| compound | symmetry | method | remark | magnetic moment per formula unit [μB] |
|---|---|---|---|---|
| GaHfS4Cl | Pmmn | r²SCAN+rVV10 | - | 0.00 |
| SrTiF6 | R3 | PBE0 | - | 0.00 |
| BaMn$_{2}$Ge$_{2}$O$_{7}$ | Cmcm, no. 63 | r²SCAN | - | 0.00 |
| VFe$_{3}$ | Pm$\bar{3}$m, no. 221 | r²SCAN+SOC | doubtful; another spin order may be lower | 4.76 |
| Mg$_{26}$SnSe$_{27}$ | F$\bar{4}$3m, no. 216 | HSEsol | - | 0.00 |
| LuZnPO | R$\bar{3}$m, no. 166 | r²SCAN | - | 0.00 |
| CoIn31Sn16Se16 | P2 | r²SCAN+rVV10 | - | 0.00 |
| La$_{2}$ThO$_{4}$I$_{2}$ | I4/mmm, no. 139 | r²SCAN+D4 | - | 0.00 |
| ScPd$_{5}$Sb | P4/mmm, no. 123 | r²SCAN | - | 0.00 |
| MgVI$_{4}$ | R$\bar{3}$m, no. 166 | r²SCAN+SOC | - | 3.00 |
| sodium iodate | R3c, no. 161 | r²SCAN | - | 0.00 |
| silver cyanide | R3m, no. 160 | r²SCAN | - | 0.00 |
| Ta3O5F4 | C2/m | r²SCAN | - | 0.00 |
| Zr$_{5}$Sn$_{3}$ | P6$_{3}$/mcm, no. 193 | r²SCAN+rVV10 | - | 0.00 |
| MgMn$_{2}$Co | P4/mmm, no. 123 | GGA-PBE | - | 7.3 |
| SCl4 | Cmmm | r²SCAN+rVV10 | - | 0.00 |
| CrFeIr$_{2}$ | Pmmm, no. 47 | rSCAN | other calculations of this phase find no net moment | 5.97 |
| Ba2RuAlO6 | Fm-3m | rSCAN | not the ground state | 3.0 |
| CaTbPt6 | P4/mmm | r²SCAN | 4f moments left out | 0.00 |
| KBBF | R32, no. 155 | r²SCAN | - | 0.00 |
| KB5C | Pnma | r²SCAN+rVV10 | - | 0.00 |
| MgCu$_{2}$TiO$_{4}$ | P$\bar{6}$m2, no. 187 | WC | doubtful | 0.02 |
| V2Pd3Pt3 | Fmmm | optB88-vdW | another spin order may be lower | 2.42 |
| A-type europium(III) oxide | - | TM | - | 12.0 |